First-principles data

formula, symmetry, theory, width of the hyperbolic range of photon energy [eV], chroma C*, lightness L*, redness a*, yellowness b*, least plasma energy over polarisations [eV]
Cd2Lu, P6/mmm, r2SCAN+rVV10, 0.00, 11, 78, 7, 9, 5.40
CaSc2B6, P6/mmm, DFT-r2SCAN, 0.00, 4, 67, -3, -3, 1.81